When BiCsMg (space group P4/nmm) is calculated with r2SCAN+rVV10, the conventional cell volume (6 atoms) is 225.2 Å³.

When HfNb₂TaW₄ (space group C2/m) is calculated with DFT-r2SCAN, the conventional cell volume (Z = 2) is 274.2 Å³.

We ran DFT-HSE06 on Al5As3Sb2 (space group R3m) and found that its conventional cell volume (hexagonal axes) is 762.3 Å³ and its number of formula units Z is 3.

We ran r2SCAN+rVV10 on CsNa₂PSe₄ (space group I4̄2m) and found that its conventional cell volume is 485.4 Å³ and its number of atoms in the cell is 16.

When Hg₂INaO₂ (space group P6₂22) is calculated with r2SCAN+rVV10, the conventional cell volume is 380.9 Å³ and the number of atoms in the cell is 18.

When Br₂Ca₃Ge (space group Immm) is calculated with r2SCAN+rVV10, the conventional cell volume (Z = 2) is 341.6 Å³.

We ran PBE+D3(BJ) on MoS₄Ti (space group P6̄m2) and found that its conventional cell volume (Z = 1) is 106.3 Å³.

We ran Stillinger-Weber (force field) on CdSeTeZn (space group Pmm2) and found that its conventional cell volume is 112.0 Å³ and its number of formula units Z is 1.

We ran r2SCAN+rVV10 on GeSe₄Te (space group P1) and found that its conventional cell volume is 746.6 Å³ and its number of atoms in the cell is 24.

We ran r2SCAN+rVV10 on CrSe₃ (space group P2₁/m) and found that its conventional cell volume (8 atoms) is 182.0 Å³.

We ran MACE-MPA-0 (machine-learned potential) on ordered Zr₀.₅Ti₀.₅TaSi₂Ge₂ (space group Pmm2) and found that its conventional cell volume (12 atoms) is 199.9 Å³.

When rhombohedral TiF3 (space group R-3c) is calculated with DFT-r2SCAN, the conventional cell volume (hexagonal axes) is 345.4 Å³ and the number of atoms in the cell is 24.

When CaFe₂Nb₂O₉ (space group Cmc2₁) is calculated with PBE+U, the conventional cell volume is 736.4 Å³ and the number of formula units Z is 4.

When arsenopyrite AsFeS is calculated with PET-OMat-S (machine-learned potential), the conventional cell volume is 173.8 Å³, the number of atoms in the cell is 12 and the volume per atom is 14.48 Å³.

We ran DFT-r2SCAN on InGaO3 (space group I4/mcm) and found that its conventional cell volume is 216.1 Å³ and its number of formula units Z is 4.

We ran DFT-HSE06 on ordered Cs₀.₅Rb₀.₅O₄Br₀.₅Cl₀.₅ (space group R3m) and found that its conventional cell volume (hexagonal axes) is 719.0 Å³ and its number of atoms in the cell is 36.

We ran DFT-r2SCAN on TiTe (space group P-6m2) and found that its conventional cell volume (Z = 1) is 42.49 Å³.

We ran DFT (LDA) on O₂Zn (space group I4₁/amd) and found that its conventional cell volume (12 atoms) is 134.0 Å³.

When EuGe₃Pd (space group I4mm) is calculated with SevenNet-0 (machine-learned potential), the conventional cell volume (Z = 2) is 205.8 Å³.

We ran rVV10 on GePbS₂Se₂ (space group C2/m) and found that its conventional cell volume is 283.2 Å³ and its number of formula units Z is 2.

We ran SevenNet-0 (machine-learned potential) on CoFe₇ (space group Fm3̄m) and found that its conventional cell volume is 370.9 Å³ and its number of atoms in the cell is 32.

When AlCaHfIr₂ (space group I4̄m2) is calculated with DFT-HSE06, the conventional cell volume (Z = 2) is 200.0 Å³.

We ran DFT-r2SCAN on La₂Rh₂Zn (space group C2/c) and found that its conventional cell volume is 439.9 Å³ and its number of formula units Z is 4.

When PbSi7 (space group Pm) is calculated with DFT-PBEsol, the conventional cell volume is 175.3 Å³ and the number of formula units Z is 1.

When Ca₆FNSiSn (space group F4̄3m) is calculated with vdW-DF3-opt1, the conventional cell volume (40 atoms) is 873.5 Å³.

When AlGa₃N₃Sb (space group Pmm2) is calculated with PET-MAD-S 1.6 (machine-learned potential) (remark: doubtful: it relaxed to a cell whose proportions differ from the given one's by over 8%), the conventional cell volume is 137.7 Å³ and the number of atoms in the cell is 8.

When O₃SSr₄ (space group P4̄3m) is calculated with DFT-PBEsol, the conventional cell volume is 194.3 Å³ and the number of atoms in the cell is 8.

We ran DFT-PBEsol on AlBiLaO₆Sc (space group P4₂/m) and found that its conventional cell volume (Z = 2) is 235.8 Å³.

We ran DFT-HSE06 on chalcopyrite AgGaS₂ and found that its conventional cell volume is 347.4 Å³ and its number of atoms in the cell is 16.

We ran DFT (LDA) on SnMoSe3Te (space group Pm) and found that its conventional cell volume is 141.9 Å³ and its number of formula units Z is 1.

When HfMoSn₄ (space group I4/mcm) is calculated with DFT-r2SCAN, the conventional cell volume (24 atoms) is 543.8 Å³.

When szomolnokite (FeSO₄·H₂O) is calculated with DFT-PBEsol, the conventional cell volume (Z = 4) is 362.5 Å³.